Calculations on CsLiHgF4 (P21/m, monoclinic) with DFT-r2SCAN yield a hole effective mass at 3 degrees from the crystallographic c direction of 10 mₑ, a b-axis hole effective mass of 18 mₑ and a mh at 3° to the (100) plane normal of 48 mₑ.

With DFT-r2SCAN, we obtain for LaNiSi (P63/mmc, hexagonal) a Fermi-level DOS projected onto La 5d orbitals (per eV per La atom) of 0.66, a Fermi-level DOS projected onto La 4f orbitals (per eV per La atom) of 0.090, a Fermi-level DOS projected onto Ni 3d orbitals (per eV per Ni atom) of 0.86 and a Fermi-level DOS projected onto Si 3p orbitals (per eV per Si atom) of 0.87.

With DFT-HSE06, we obtain for InAl2B2N5 (Imm2, orthorhombic) a min. optical phonon freq. at Γ (imag. as negative) of 139.4 cm^-1.

With DFT-PBEsol, we obtain for Ca2MgSe3 (Cc, monoclinic) a min. optical phonon freq. at Γ (imag. as negative) of 32.04 cm^-1, an average ε∞ of 4.260 and a zero-frequency electronic refractive index (directional average) of 2.064.

With r2SCAN+rVV10, we obtain for RbCrP2Se3S4 (C2, monoclinic) an electron effective mass along b of 1.8 mₑ, an electron effective mass m* along a direction tilted 11° from the reciprocal axis a* of 7.0 mₑ and an electron effective mass me* at 11° from c of 12 mₑ.

Calculations on VW3 (Fm-3m, cubic) with DFT-r2SCAN yield a Fermi velocity (RMS average) of 8.41 10⁵ m/s.

In the lab, Na3AlF6 (P21/c) shows a refractive index of 1.3389 (cryolite, at 589 nm, anisotropic crystal) and a size of the birefringence of 0.001 (cryolite, single crystal, at 589 nm). Calculations on Na3AlF6 (P21/c, monoclinic) with r2SCAN shifted to the HSE06 gap yield a n(0) of 1.34, a high-frequency dielectric constant of 1.80, an index of refraction n for 589 nm light of 1.34, a static electronic birefringence of 0.001, a Δn(589 nm) of 0.001 and a Vd of 130.

With DFT-r2SCAN, we obtain for Fe4Al3 (I4/mmm, tetragonal) a maximum local magnetic moment of 2.69 μ_B, a μ0M of 0.00 T, a magnitude of the spin polarisation of the Fermi-level density of states of 0.00 % and a lowest energy among non-FM spin configurations, referenced to FM of -14 meV per magnetic atom.

With r2SCAN with HSE06 band edges, we obtain for orthorhombic BaSiO3 (remark: only lower bounds) a depth of the n-type pinning level below EC of 0.78 eV.

With DFT-r2SCAN, we obtain for Sr2RhCu2 (Immm, orthorhombic) a formation energy from the elements of -0.14 eV per atom.

With DFT-r2SCAN, we obtain for Hf2NbIn (P4/mmm, tetragonal) a Bader volume averaged over Hf sites of 18.1 Å3, a Bader volume averaged over Nb sites of 21.7 Å3 and a Bader volume averaged over In sites of 25.8 Å3.

Calculations on Cu3HfTe4 (P-43m, cubic) with the Boltzmann equation for a metal (on r2SCAN's electron-phonon coupling, with PBEsol's spin-orbit correction) yield a r2SCAN electron mean free path at 300 K, including any spin-orbit correction of 3.1 nm, an electron-phonon resistivity ρe-ph at T = 300 K of 99.41 uOhm cm, a r2SCAN resistivity of a square wire of width 8 nm at 300 K, including any spin-orbit correction of 118.8 uOhm cm, a r2SCAN Drude scattering time τ of electrons at 300 K, including any SOC correction of 10.5 fs, a resistivity anisotropy ρ_max/ρ_min (r2SCAN, with any spin-orbit correction) of 1.00 and a r2SCAN electron-phonon resistivity at 300 K in the lowest-resistivity direction, including any SOC correction of 99.41 uOhm cm.

Calculations on the (011) facet of Cs2MgAu4 (Pnma, orthorhombic) with DFT-r2SCAN yield a vacuum work function of 2.91 eV.

Calculations on LuZnPO (R-3m) with MACE-MPA-0+D3(BJ) (machine-learned potential) yield a compression modulus of 121 GPa.

Calculations on TiIrZn (Cmcm, orthorhombic) with DFT-r2SCAN yield a modulus of elasticity in shear of 77.6 GPa, an elastic modulus (E) of 204 GPa, a Poisson's ratio σ of 0.32, a calculated density of 11.2 g/cm³, a bulk modulus under hydrostatic loading of 182 GPa and a universal elastic anisotropy (AU) of 0.35.

With DFT-PBEsol, we obtain for a 2D sheet of TiSn2Se6 (biaxial strain ε∥ = +2%) a vacuum work function of 5.82 eV.

Calculations on the 4H-SiC/LaNbO4 interface with r2SCAN with hybrid band edges (remark: a learned potential made the glass; this method failed a lab check: barrier for electrons) yield a conduction-band offset ΔEc (barrier for electrons) of -0.123 eV.

In experiments on HfFe2 (MgCu2 type, Fd-3m), the saturation moment per atom is 0.973 μB. Calculations on C14 HfFe2 (P63/mmc) with r2SCAN + spin-orbit coupling yield a total spin magnetisation (μ₀M_spin) of 0.98 T.

With r2SCAN+rVV10, we obtain for Pmn21 AgCd2GaS4(100) on I41/amd TbVO4(100) a W_sep of 0.567 J/m², a shortest nearest-neighbor distance across the interface of 2.28 Å and an interface dipole barrier of 0.132 eV.

With DFT-r2SCAN, we obtain for ordered Ga0.5Al0.5P0.75As0.25 (P3m1, trigonal) a min. optical phonon freq. at Γ (imag. as negative) of 59.59 cm^-1, an average ε∞ of 8.639 and a zero-frequency electronic refractive index (directional average) of 2.939.

Calculations on TiSiO4 (Cmmm, orthorhombic) (shear strain of +1.5% between the [010] and [001] directions) with DFT-r2SCAN yield a strain energy of 0.817 meV per atom and a τ of 1.918 GPa.

Calculations on a film of C49 ZrSi2 (001) on trigonal HfSe2 (0001) with r2SCAN+rVV10 with HSE06 band edges (remark: this method failed a lab check: a barrier's change between two metals on one substrate) yield a barrier height ΦBn of 0.188 eV and a barrier height ΦBp of 0.811 eV.

With DFT-r2SCAN, we obtain for Ti2Nb2GaC3 (P63/mmc, hexagonal) a compression modulus of 202 GPa.

Calculations on C9H10AsNO4 (P-1, triclinic) with r2SCAN+rVV10 yield a compression modulus of 15 GPa.

With r2SCAN+rVV10 with HSE06 band edges, we obtain for defect chalcopyrite ZnAl2Se4 (100) deposited on cubic Si (110), fit 3 a VBM of ZnAl2Se4 relative to Si of -0.681 eV and a CBM of ZnAl2Se4 relative to Si of 1.43 eV.

Calculations on C10H14N3NaO5S (P-1, triclinic) with DFT-HSE06 yield a calculated E_gap of 3.48 eV.

Calculations on NaOCN (R3m, rhombohedral) with DFT-r2SCAN yield a sodium electric field gradient (Vzz) of 0.37 ×10²¹ V/m², an EFG asymmetry parameter η at the Na site of 0.00, a magnitude of CQ(Na) of 0.932 MHz, a highest Na NQR frequency of 0.466 MHz, a carbon electric field gradient (Vzz) of -3.03 ×10²¹ V/m² and an EFG asymmetry parameter η at the C site of 0.00.

Calculations on the neutral Nb vacancy in orthorhombic CuNb2O6 (Nb-rich) with DFT-r2SCAN yield an E_form of 13.19 eV.

With DFT-r2SCAN, we obtain for PtCu4Au4 (I4/mmm, tetragonal) a formation energy from the elements of -0.06 eV per atom.

Calculations on In2SiS5 (Cmc21, orthorhombic) with r2SCAN+rVV10 yield a calculated density of 3.58 g/cm³, a decomposition energy ΔEd (compound minus competing phases) of 55 meV per atom and a cohesion energy of 3.90 eV per atom.

Calculations on Y3Mg3Ag2Ga (P-62m, hexagonal) with DFT-r2SCAN yield a compression modulus of 62 GPa.

With DFT-r2SCAN, we obtain for KPt3Ga4 (P4/mmm, tetragonal) a compression modulus of 98 GPa.